Compound; Symmetry; Method; Remark; Result
CoScSi; Pnma, #62; PBE; -; conventional cell volume (Z = 4) 175.7 Å³
Ba2IrAu; R3m; PBEsol; -; "conventional cell volume (hexagonal axes) 440.8 Å³; number of atoms in the cell 12"
Sn2Cd2SSe3; R3m; r2SCAN; -; "conventional cell volume (hexagonal axes, 24 atoms) 585.5 Å³; volume per atom 24.40 Å³"
Sn2CuAgNi4; P4/mmm, #123; PBE; -; "conventional cell volume 113.3 Å³; number of atoms in the cell 8"
Ge2Sn3Si3; R3m, #160; GFN1-xTB (tight binding); -; "conventional cell volume (hexagonal axes) 634.8 Å³; number of formula units Z 3"
Mn3MoCo4; I4/mmm; PBEsol; doubtful; "conventional cell volume 175.6 Å³; number of atoms in the cell 16"
Mn2Li; I4/mmm, #139; r2SCAN; -; "conventional cell volume 90.72 Å³; number of atoms in the cell 6"
CoMnCr4Se8; F-43m; MACE-MPA-0 (machine-learned potential); not the ground state; "conventional cell volume (Z = 4) 1170 Å³; volume per atom 20.90 Å³"
AlAsO4; Cmcm; r2SCAN; -; "conventional cell volume 251.3 Å³; number of atoms in the cell 24"
Au; Fm-3m; RPBE; -; "conventional cell volume 74.11 Å³; number of atoms in the cell 4"
4H-carborundum; -; PET-OMat-S (machine-learned potential); -; "conventional cell volume 83.94 Å³; number of formula units Z 4"
ZnCdY2As2O2; P-4m2, #115; PBEsol; -; "conventional cell volume 140.6 Å³; number of formula units Z 1; volume per atom 17.57 Å³"
titanyl fluoride; Cc, #9; r2SCAN+rVV10; -; "conventional cell volume 202.7 Å³; number of atoms in the cell 16"
Mg4Bi2N; I4/mmm; r2SCAN; -; conventional cell volume (Z = 2) 283.4 Å³
MoSi2-type Au2Al; -; PBE; -; "conventional cell volume 100.9 Å³; number of atoms in the cell 6"
CrV3; Fm-3m, #225; r2SCAN+rVV10; -; "conventional cell volume 201.4 Å³; number of formula units Z 4"